DFT results

Crystal  Space group  Functional  Result
orthorhombic CaAl2O4  Cmcm  r2SCAN meta-GGA  calculated band gap 5.35 eV
monoclinic SiTe  C2  r2SCAN+rVV10  hole mass (along b) 0.17 m_e; hole mass (at 4° from [10−1]) 1.0 m_e; hole mass (at 12° from [101]) 2.0 m_e